Calculated properties

Formula & Symmetry & Case & Theory & Result & measured \\
\hline
Pd2ZnAl2 & P4/mbm & - & r2SCAN meta-GGA & E_hull 92 meV atom⁻¹; atomisation energy per atom 4.03 eV/atom; DOS at E_F 0.17 per eV per atom; unrenormalized Sommerfeld coefficient γ_0 2.00 mJ/(mol K²); density 7.31 g/cm3 & - \\
Zr2Sc3Sb3 & P6_3/mcm & - & r2SCAN meta-GGA & E_hull 0.0 meV atom⁻¹; atomisation energy per atom 4.81 eV/atom; DOS at E_F 0.52 per eV per atom; unrenormalized Sommerfeld coefficient γ_0 9.76 mJ/(mol K²); density 6.20 g/cm3; formation energy E_f calculated with spin–orbit coupling (SOC) -0.922 eV/atom & - \\
SnMn2AgCl8 & P2/m & - & r2SCAN+U & E_hull 74 meV atom⁻¹; DOS at E_F 0.06 per eV per atom; unrenormalized Sommerfeld coefficient γ_0 1.7 mJ/(mol K²); density 3.53 g/cm3; formation energy E_f calculated with spin–orbit coupling (SOC) -1.228 eV/atom & - \\
NpLa3K4Se8 & R-3m & - & r2SCAN+rVV10 & heat capacity C_v at 50 K 176 J/(mol K); heat capacity C_v at 100 K 314 J/(mol K); heat capacity C_v at 200 K 374 J/(mol K); heat capacity C_v at 298 K 387 J/(mol K); heat capacity C_v at 600 K 397 J/(mol K); heat capacity C_v at 1000 K 398 J/(mol K) & - \\
ZrNiSi4 & R-3m & - & r2SCAN meta-GGA & lowest zone-centre optic mode frequency (negative when imaginary) 126.8 1/cm; mean linear thermal expansivity at room temperature 8.521 ppm/K; linear thermal expansion coefficient perpendicular to the c axis at room temperature 7.951 ppm/K; linear thermal expansion coefficient parallel to the c axis at room temperature 9.659 ppm/K; Grüneisen constant γ at room temperature 1.546; C_P(T = 300 K) 131.04 J/(mol K) & - \\
Nb2Ti2N3 & I4/mmm & - & PBEsol+DMFT & electronic specific heat coefficient 8.736 mJ/(mol K²) & - \\
HfNiAuAl & P-3m1 & - & PBEsol+DMFT & electronic specific heat coefficient 5.172 mJ/(mol K²) & - \\
In2Ni & Fddd & - & r2SCAN meta-GGA & E_hull 35 meV atom⁻¹; atomisation energy per atom 3.31 eV/atom; DOS at E_F 0.36 per eV per atom; unrenormalized Sommerfeld coefficient γ_0 2.55 mJ/(mol K²); density 8.74 g/cm3 & - \\
CuPdBaP2 & I-4m2 & - & r2SCAN meta-GGA & E_hull 89 meV atom⁻¹; atomisation energy per atom 4.07 eV/atom; DOS at E_F 0.27 per eV per atom; unrenormalized Sommerfeld coefficient γ_0 3.20 mJ/(mol K²); density 6.61 g/cm3 & - \\
TaHfSr2O6 & Fm-3m & - & r2SCAN meta-GGA & E_hull 75 meV atom⁻¹; atomisation energy per atom 6.84 eV/atom; DOS at E_F 0.20 per eV per atom; unrenormalized Sommerfeld coefficient γ_0 4.8 mJ/(mol K²); density 7.75 g/cm3; formation energy E_f calculated with spin–orbit coupling (SOC) -3.347 eV/atom & - \\
thorutite (thorium titanate) (ThTi2O6) & - & element: Th & r2SCAN, harmonic, at constant volume & r2SCAN harmonic phonon heat capacity at 298 K 171.0 J/(mol K) & - \\
Mo3Ti & Fm-3m & - & PET-OMAD-S (machine-learned potential) & lowest zone-centre optic mode frequency (negative when imaginary) 197.2 1/cm; mean linear thermal expansivity at room temperature 6.080 ppm/K; Grüneisen constant γ at room temperature 1.561; C_P(T = 300 K) 92.88 J/(mol K); entropy at 298.15 K 112.40 J/(mol K) & - \\
Ir4NiLa2Si3 & P-4m2 & - & r2SCAN meta-GGA & E_hull 54 meV atom⁻¹; atomisation energy per atom 6.45 eV/atom; DOS at E_F 0.50 per eV per atom; unrenormalized Sommerfeld coefficient γ_0 11.7 mJ/(mol K²); density 11.32 g/cm3; formation energy E_f calculated with spin–orbit coupling (SOC) -0.942 eV/atom & - \\
B2 rhodium aluminide (RhAl) & Pm-3m & -2% biaxial strain in the (110) plane & PBEsol+DMFT & electronic specific heat coefficient 1.190 mJ/(mol K²) & - \\
Fe2HoB2 & I4/mmm & (100)-oriented surface, 3.6 Å film & PBEsol+DMFT & electronic specific heat coefficient 79.35 mJ/(mol K²) & - \\
Ge3MoN3 & P-1 & - & PET-MAD, harmonic, on a structure that the potential relaxed and DFT didn't & ω_upper/ω_lower of the lowest phonon gap (MLIP, 1 if none) 1.33; MLIP zero-point energy E_ZPE 69.9 meV atom⁻¹; harmonic lattice entropy at 298 K from ML force field phonons 140.7 J/(mol K) & - \\
IrCrLaO6 & P-31c & - & r2SCAN+U & heat capacity C_v at 50 K 31.5 J/(mol K); heat capacity C_v at 100 K 70.2 J/(mol K); heat capacity C_v at 200 K 135.0 J/(mol K); heat capacity C_v at 298 K 171.9 J/(mol K); heat capacity C_v at 600 K 208.8 J/(mol K); heat capacity C_v at 1000 K 218.7 J/(mol K) & - \\
Ni2CoV3Si3 & Amm2 & double counting: fixed, bands: pbesol, kelvin: 600 & PBEsol+DMFT at 600 K with a fixed double counting & share of the density of states projected onto magnetic ions at the poorer gap edge in dynamical mean-field theory (0 if there is no gap or a wide band sets it) 0.00 %; electronic heat capacity coefficient by DMFT 45.9 mJ/(mol K²) & - \\
InMn2B2 & Cmmm & - & PBEsol+DMFT & electronic specific heat coefficient 21.815 mJ/(mol K²) & - \\
Cu2Si2As3P & C2 & - & r2SCAN meta-GGA & S_vib at 50 K 25.6 J/(mol K); S_vib at 100 K 76.0 J/(mol K); S_vib at 200 K 168.0 J/(mol K); S_vib at 298 K 235.2 J/(mol K); S_vib at 600 K 366.4 J/(mol K); S_vib at 1000 K 466.4 J/(mol K) & - \\
LiThAlSi2 & I-4m2 & - & r2SCAN meta-GGA & E_hull 0.0 meV atom⁻¹; atomisation energy per atom 4.59 eV/atom; DOS at E_F 0.32 per eV per atom; unrenormalized Sommerfeld coefficient γ_0 3.70 mJ/(mol K²); density 5.79 g/cm3; formation energy E_f calculated with spin–orbit coupling (SOC) -0.497 eV/atom & - \\
Al3Ni2Nb & P4/mmm & - & PBEsol+DMFT & electronic specific heat coefficient 5.640 mJ/(mol K²) & - \\
Y5Ge4 & Cmce & - & r2SCAN meta-GGA & S_vib at 50 K 33.3 J/(mol K); S_vib at 100 K 117.9 J/(mol K); S_vib at 200 K 248.4 J/(mol K); S_vib at 298 K 333.0 J/(mol K); S_vib at 600 K 486.9 J/(mol K); S_vib at 1000 K 601.2 J/(mol K) & - \\
Cs2Se2Cl & C2/m & - & r2SCAN+rVV10 & E_hull 106 meV atom⁻¹; atomisation energy per atom 3.00 eV/atom; DOS at E_F 0.018 per eV per atom; unrenormalized Sommerfeld coefficient γ_0 0.20 mJ/(mol K²); density 3.86 g/cm3 & - \\
AlPd5Sc2 & Pbam & - & r2SCAN meta-GGA & E_hull 0.0 meV atom⁻¹; atomisation energy per atom 4.95 eV/atom; DOS at E_F 0.69 per eV per atom; unrenormalized Sommerfeld coefficient γ_0 13.12 mJ/(mol K²); density 8.54 g/cm3 & - \\
Ni5Ge3 & C2/c & - & r2SCAN, harmonic, at constant volume & r2SCAN harmonic phonon heat capacity at 298 K 185.6 J/(mol K) & - \\
TaSe2 & R-3m & - & r2SCAN+rVV10 & heat capacity C_v at 50 K 23.1 J/(mol K); heat capacity C_v at 100 K 49.5 J/(mol K); heat capacity C_v at 200 K 66.6 J/(mol K); heat capacity C_v at 298 K 71.1 J/(mol K) & - \\
SnCuIrNi & F-43m & - & r2SCAN meta-GGA & E_hull 84 meV atom⁻¹; atomisation energy per atom 4.79 eV/atom; DOS at E_F 0.56 per eV per atom; unrenormalized Sommerfeld coefficient γ_0 5.28 mJ/(mol K²); density 12.75 g/cm3; formation energy E_f calculated with spin–orbit coupling (SOC) -0.043 eV/atom & - \\
Te & R-3m & - & r2SCAN+rVV10 & E_hull 67 meV atom⁻¹; atomisation energy per atom 2.44 eV/atom; DOS at E_F 0.54 per eV per atom; unrenormalized Sommerfeld coefficient γ_0 1.28 mJ/(mol K²); density 6.65 g/cm3; formation energy E_f calculated with spin–orbit coupling (SOC) 0.061 eV/atom & Te (P3121): cohesive energy 197 kJ/mol (heat of atomisation); Te (amorphous): density 6 g/cm³ (293 K), formation enthalpy 2.7 kcal/mol, or 0.117 eV/atom (298 K) \\
PuSbOS2 & P21/m & - & r2SCAN+rVV10 & E_hull 21 meV atom⁻¹; atomisation energy per atom 4.86 eV/atom; DOS at E_F 0.48 per eV per atom; unrenormalized Sommerfeld coefficient γ_0 5.70 mJ/(mol K²); density 7.53 g/cm3; formation energy E_f calculated with spin–orbit coupling (SOC) -1.755 eV/atom & - \\
scandium monoselenide (ScSe) & P-6m2 & - & r2SCAN meta-GGA & entropy at 298.15 K 66.10 J/(mol K) & - \\
NiLaO2 & P4/mmm & -2.4% biaxial strain in the (001) plane & PBEsol+DMFT & electronic specific heat coefficient 16.340 mJ/(mol K²) & - \\